{"compound": "tetragonal intermetallic Ta4Ru5Zn", "space_group": "P4/mmm", "method": "r²SCAN", "formation energy [eV per atom]": -0.4}